| compound | symmetry | method | result |
|---|---|---|---|
| monoclinic HfZrSe$_{4}$ | P2$_{1}$/m | PET-MAD-S 1.6+D3(BJ) (machine-learned potential) | cell volume V 302.9 Å³; number of formula units Z 2 |
| tetragonal InHBr$_{2}$ | I4/mcm | r2SCAN meta-GGA | unit cell volume (Z = 4) 438.8 Å³ |
| orthorhombic AuAg$_{3}$In$_{2}$ | Amm2 | MACE-MPA-0 (machine-learned potential) | cell volume V 234.5 Å³; number of atoms in the cell 12 |
| hexagonal Hf$_{2}$CAs | P6$_{3}$/mmc | PBEsol+SOC | volume of the unit cell (8 atoms) 123.3 Å³; volume per atom 15.42 Å³ |
| trigonal Ba$_{2}$NiC$_{2}$ | P$\bar{3}$m1 | r2SCAN meta-GGA | unit-cell volume 114.0 Å³; number of atoms in the cell 5 |
| rutile-type copper(II) fluoride | P4$_{2}$/mnm | DFT (PBEsol) | conventional cell volume (6 atoms) 67.18 Å³ |
| tetragonal Ti$_{2}$Co$_{2}$Cu$_{2}$PbAl | P$\bar{4}$m2 | r2SCAN meta-GGA | unit-cell volume (Z = 1) 110.7 Å³; volume per atom 13.83 Å³ |
| trigonal magnesium tin nitride | P3m1 | DFT-LDA | unit cell volume 54.63 Å³; number of formula units Z 1 |
| alpha-quartz silica | P3$_{1}$21 | rigid-ion Morse (force field) | unit cell volume (9 atoms) 114.1 Å³ |
| rhombohedral IrCu | R$\bar{3}$m | PET-OMAD-S (machine-learned potential) | unit cell volume (hexagonal axes, Z = 3) 77.58 Å³ |
| monoclinic W$_{2}$O$_{3}$(BO$_{3}$)$_{2}$ | Pc | r2SCAN meta-GGA | cell volume (Z = 4) 769.1 Å³ |
| hexagonal Sc$_{3}$Mn$_{3}$Ge$_{2}$Si | P$\bar{6}$2m | r2SCAN meta-GGA | volume of the unit cell (Z = 1) 152.0 Å³ |